Calculated properties

crystal & space group & functional & remark & result \\
\hline
NaAs & P4/mmm & PET-OMat-S (machine-learned potential) & - & unit cell volume (Z = 1) 41.10 Å³ \\
TlRh$_2$Mg & Fm$\bar{3}$m & DFT (r2SCAN) & - & unit cell volume (Z = 4) 258.1 Å³; volume per atom 16.13 Å³ \\
CaAs & P$\bar{6}$2m & r2SCANh & - & unit cell volume (12 atoms) 316.8 Å³ \\
Mo & Cccm & DFT-PBEsol & - & unit cell volume 188.4 Å³; number of atoms in the cell 12 \\
Pt$_8$Hf & I4/mmm & DFT-PBEsol & - & unit cell volume 276.1 Å³; number of formula units Z 2 \\
ordered Rb$_{1.5}$K$_{0.5}$S & P$\bar{4}$m2 & DFT-PBEsol & - & unit cell volume 219.1 Å³; number of atoms in the cell 6; volume per atom 36.52 Å³ \\
SnMg$_2$SiO$_6$ & R3 & MACE-MPA-0 (machine-learned potential) & - & unit cell volume (hexagonal axes) 302.7 Å³; number of formula units Z 3 \\
ilmenite CdSnO3 & R-3 & DFT (r2SCAN) & - & unit cell volume (hexagonal axes, 30 atoms) 393.3 Å³ \\
In$_8$PdNi$_3$ & Pm$\bar{3}$m & DFT (LDA) & - & unit cell volume 229.6 Å³; number of atoms in the cell 12 \\
BiTeI & P3m1 & RPBE & it relaxed far from the starting structure & unit cell volume (Z = 1) 157.6 Å³; volume per atom 52.53 Å³ \\
ZnCdMg$_2$O$_4$ & P4/mmm & optB88-vdW & - & unit cell volume 88.14 Å³; number of formula units Z 1 \\
Na2SeO3 & P321 & DFT-PBEsol & - & unit cell volume 169.8 Å³; number of atoms in the cell 12; volume per atom 14.15 Å³ \\
Pb$_4$H$_8$N$_2$S$_2$ & C2/c & r2SCAN+rVV10+SOC & - & unit cell volume (64 atoms) 1037 Å³ \\
Bi$_8$Se$_3$Te & P3m1 & r2SCAN+D3(BJ) & - & unit cell volume 381.4 Å³; number of formula units Z 1 \\
In2Ga5N5Sb2 & R3m & DFT-PBEsol & - & unit cell volume (hexagonal axes, Z = 3) 682.5 Å³ \\
CoSc$_2$ & I4/mcm & BLYP & - & unit cell volume (12 atoms) 229.7 Å³ \\